DFT results

Crystal; Symmetry; System; Theory; Result; lab value
Fe2HfGe2; I4/mmm; -; r2SCAN; "density 9.54 g/cm³; cohesive energy 4.94 eV/atom; states at Fermi level 0.28 per eV per atom"; -
SmKGeSe4; P2_1; -; r2SCAN; "density 4.64 g/cm³; energy above competing phases -24 meV/atom"; SmKGeSe4 (monoclinic): density 4.76 g/cm³ (calculated from X-ray cell)
NbY2KO6; Pnnm; -; r2SCAN; "density 4.64 g/cm³; cohesive energy 6.50 eV/atom"; -
CsZrO5H5; Cm; -; r2SCAN; "density 3.74 g/cm³; cohesive energy 4.50 eV/atom"; -
HgCaNa; Pnma; -; PBEsol; "density 5.15 g/cm³; states at Fermi level 0.64 per eV per atom"; -
yttrium chromate(VI) (Y2Cr3O12); P-4; no spin; r²SCAN+U; density 2.59 g/cm³; -
PbAgI3; R-3; -; r²SCAN+rVV10; "density 6.22 g/cm³; energy above competing phases 32 meV/atom; cohesive energy 2.64 eV/atom"; -
Bi2CuO4; C2/c; -; r2SCAN; "density 8.38 g/cm³; energy above competing phases 40 meV/atom; cohesive energy 3.95 eV/atom"; Bi2CuO4 (P4/ncc): density 8.56 g/cm³